Simulation summary

Zn$_2$Sr$_6$Ba (space group #12) was studied in r2SCAN, where its 44 component of the elastic stiffness tensor in Voigt notation equals 8.9 GPa, its 55 component of the elastic stiffness tensor in Voigt notation equals 7.3 GPa, its 66 component of the elastic stiffness tensor in Voigt notation equals 9.9 GPa, its 15 component of the elastic stiffness tensor in Voigt notation equals 0.2 GPa, its 25 component of the elastic stiffness tensor in Voigt notation equals -1.5 GPa and its 35 component of the elastic stiffness tensor in Voigt notation equals -0.8 GPa.
Within r2SCAN, MgRh3Ga2 (space group P4/mmm) is found to have a 11 component of the elastic stiffness tensor in Voigt notation of 300 GPa, a 12 component of the elastic stiffness tensor in Voigt notation of 125 GPa, a 13 component of the elastic stiffness tensor in Voigt notation of 114 GPa, a 33 component of the elastic stiffness tensor in Voigt notation of 275 GPa, a 44 component of the elastic stiffness tensor in Voigt notation of 92.7 GPa and a 66 component of the elastic stiffness tensor in Voigt notation of 98.1 GPa.